DFT results

r2SCAN meta-GGA gives CaMg2Au in Cmcm, No. 63 an elastic shear modulus of 23.0 GPa, an E of 59.3 GPa, a ν of 0.29, a ρ of 4.97 g cm⁻³, an inverse volume compressibility of 46.4 GPa and an A^U of 0.81. r2SCAN+rVV10 gives ScGa(BO3)2 (10-14) in R-3, No. 148 a surface electron affinity (semilocal DFT) of 2.84 eV and a surface semi-local DFT ionization potential (IP) of 7.92 eV. r2SCAN+SOC gives Rb2TiTeO6 in R3, No. 146 a VB spin splitting of 0.00 meV and a CB spin splitting of 0.00 meV. MACE-MPA-0 (machine-learned potential) predicts that LiCdInSe3 in Cm, No. 8 has an arithmetic mean of the Voigt and Reuss shear moduli of 14.01 GPa, a Young's modulus E in the Hill approximation of 36.68 GPa, a ν (Hill average) of 0.309, a longitudinal wave velocity of the polycrystalline aggregate of 3.294 km/s, a speed of sound (shear waves, polycrystal) of 1.733 km/s and a Debye temperature Θ_D from the average sound velocity of 190.1 K. r2SCAN meta-GGA predicts that SrRhAsF in P4/nmm has a spin polarization of the current of 22 %. r2SCAN meta-GGA predicts that CaNi2In3 in Cmcm has a reflectance at 450 nm of 52 %, a reflectance at 550 nm of 50 %, a reflectance at 633 nm of 52 % and a reflectance at 650 nm of 52 %. HSE06+SOC predicts that tetragonal Ru2Si3 in P-4c2 has an intrinsic carrier density at 600 K of 1.2e+16 cm^-3 and an intrinsic carrier density at 900 K of 4.1e+17 cm^-3. r2SCAN+rVV10 predicts that HgPaI6 in C2/m has a saturation magnetisation μ_0M_s of 0.035 T. r2SCAN meta-GGA gives Ti2Fe3Sb2 in R3m (at 600 K) a phonon thermal conductivity in the a direction inside one 100 nm grain of 4.0 W/(m K), a b-axis κ_ph within one 100 nm crystallite of 4.0 W/(m K) and a lattice thermal conductivity along the c axis within a single 100 nm grain of 3.6 W/(m K). PET-OMat-S (machine-learned potential) predicts that LaYGa2Al2 in P-3m1 has a V/N of 23.0 Å³ per atom. TM predicts that Ba2LaNbO6 in C2/m (+1.5% uniaxial strain along [010]) has a theoretical direct gap E_g,dir of 3.283 eV. r2SCAN meta-GGA predicts that a random alloy of MnPt0.25Rh0.75 in Pm-3m has a V/N of 14.2 Å³ per atom. r2SCAN meta-GGA gives KLi2BO3 (0 1 1) in Pnma, No. 62 (terminated by K over Li and O) a displacement of surface potassium atoms away from the middle of the slab of -0.85 Å. r2SCAN meta-GGA gives BiTaO4 in Pnna a κ_ph,a (300 K, r2SCAN BTE) of 4.24 W/(m K), a component of the lattice thermal conductivity tensor along b at 300 K (DFT-r2SCAN, BTE) of 3.16 W/(m K), a lattice thermal conductivity along the c axis at 300 K (BTE, r2SCAN) of 3.15 W/(m K), a κ-weighted median phonon MFP (r2SCAN, BTE, 300 K) of 8.9 nm, an isotropic average of the lattice thermal conductivity tensor at 300 K without isotopic disorder (phonon Boltzmann equation, r2SCAN meta-GGA) of 3.53 W/(m K) and a four-phonon contribution to the total scattering rate of heat-carrying phonons at 300 K (BTE, r2SCAN) of 9.3 %. r2SCAN+U predicts that Mn2CrSbO6 in P2_1/c, No. 14 has a m_e*[010] of 1.2 m0, a m_e* (28° from c*) of 1.3 m0 and an effective mass of electrons at an angle of 28° to the crystallographic a axis of 1.8 m0. DFT (PBEsol) predicts that SrNbO3 in I4/mcm, No. 140 has a DOS near E_F (about ±0.4 eV) of 0.249 states/eV per atom.